According to r2SCAN, LaMoSbO₆ in P-42₁m, #113 has a net magnetic moment μ of 0.0 μB/atom.
According to r2SCAN, LiCr₂H₆ in P4₂/mnm, #136 has a formation energy from the elements of -0.1 eV/atom.